Computed values

[r2SCAN] cubic InCuYLi (F-43m): reflectivity at 450 nm = 42 %, reflectivity at 550 nm = 43 %, reflectivity at 633 nm = 44 %, reflectivity at 650 nm = 44 %
[HSE06] GaP, Hfᵢ migration, q=0, unpaired electrons: 2: migration energy (Em) for three-dimensional transport = 1.21 eV
[r2SCAN] tetragonal Bi₂MgSr (118) (I4/mmm): E_vac − EF = 3.48 eV
[HSE06] trigonal PtHf₂SSe₅ (P3m1): calculated direct gap Eg,dir = 1.738 eV, hole eff. mass (directional harmonic avg.) = 0.828 mₑ
[r2SCAN] tetragonal Ir₄Rh₂RuFe (P4/mmm): maximum ρλ over the transport axes = 10.1 ×10⁻¹⁶ Ω m²
[PBEsol] HfN (P63/mmc): D_calc = 14.01 g/cm^3, decomposition energy ΔEd (compound minus competing phases) = 17 meV atom⁻¹, total density of states (TDOS) at EF = 0.22 per eV per atom; vs expt.: HfN (Fm-3m): density 13.8 g/cm³
[r2SCAN] K2ZrSi3O9 (P63/m): zz component of the K electric-field-gradient tensor in its principal axis system = 2.80 ×10²¹ V/m², K-site field-gradient asymmetry parameter = 0.00, magnitude of CQ(K) = 4.08 MHz, highest nuclear quadrupole resonance frequency of potassium = 2.04 MHz, zz component of the Zr electric-field-gradient tensor in its principal axis system = -1.46 ×10²¹ V/m², Zr-site field-gradient asymmetry parameter = 0.00
[r2SCAN] tetragonal Al₄PtCo₃ (P4/mmm): average QTAIM atomic volume of Co = 17.2 Å³, average QTAIM atomic volume of Pt = 25.8 Å³, average QTAIM atomic volume of Al = 5.2 Å³
[r2SCAN] cubic ScGd₃O (111) (Pm-3m), top layer O, then Gd₃Sc and, on the other side, top layer Gd₃Sc, then O: mean specific surface energy = 1.05 J/m², mean direction-averaged surface stress (tensile positive) = -0.5 N/m
[HSE06] aluminum silicon oxynitride glass (Si/(Al+Si) = 0.43, N/(N+O) = 0.12) (remark: a learned potential made the glass): calculated bandgap energy with band tails included = 4.564 eV
[r2SCAN] tetragonal Al₂Os₂GdB (P4/mmm): Gd magnetic moment = 7.04 Bohr magnetons
[PBE0] Sr2Ca2Bi2S (Fmmm): calculated band gap Eg = 1.77 eV
[r2SCAN] tetragonal RuV₂B₂ (P4/mbm): unscreened Drude plasma energy = 3.99 eV, solar absorptance at zero transmittance = 40 %, luminous transmittance T_lum for a 10 nm thin film = 17 %, bandwidth of hyperbolic dispersion = 0.00 eV, ⟨ε2^inter⟩ (800–2500 nm) = 47
[r²SCAN + SOC] K3Na3CdCl8 (R-3m): energy separation of the spin-split valence bands = 0.00 meV, valence-band spin-splitting coefficient α = 0.00 eV Å, magnitude of the conduction-band spin splitting = 0.00 meV, conduction band spin splitting parameter αc = 0.00 eV Å
[HSE06+BSE] tetragonal PbHfO₄ (I-4m2), same cell size and shape as HfSnO₄: n at 589 nm including e–h interaction = 2.244
[r²SCAN+rVV10] trigonal Ga₇AgSe₈ (P-3m1): cell volume per atom = 24.8 Å³ per atom
[r2SCAN] CuAuF4 (P-1), (011) surface, ending in half a plane of Cu over F: occupied surface-state energy referenced to the valence band top = 0.52 eV, energy of the lowest unoccupied surface state below the CBM = 0.12 eV, mean of the two principal surface stresses (tension positive) = 0.3 N/m
[PBEsol] rhombohedral AuMo₂C (R3m): room-temperature resistivity = 41.9 uOhm cm
[r²SCAN+rVV10] botallackite (Cu₂O₃H₃Cl): second-order elastic constant C46 = 1.8 GPa
[r²SCAN+rVV10] La₀.₃₂Nb₀.₂₈Zr₀.₂₈Bi₀.₁₂O₁.₉₂ glass (remark: a learned potential made the glass; this method failed its lab check; its conductivities tend to be low): diffuson thermal conductivity (Allen-Feldman) at 300 K = 0.745 W m⁻¹ K⁻¹, Dth at 300 K = 0.331 mm²/s
[r²SCAN with HSE06 band edges] Na5Nd4Si4O16F (I-4), F on O's site, site 8g at 0.2 0.77 0.05, in the growth that favours it most: E_form at the VBM (q = +1) = -3.21 eV, E_form at the VBM (q = 0) = 2.03 eV, E_form at the VBM (q = -1) = 6.95 eV
[r²SCAN+SOC] Ba3As2P4N8O6 (P-1), -1.2% uniaxial strain along [001]: cell volume per atom = 13.6 Å³ per atom
[HSE06] Zr3B4 (Immm): E_f = -0.91 eV atom⁻¹
[HSEsol] Cs2TiF2Cl4 (C2/m): calculated band gap Eg = 3.51 eV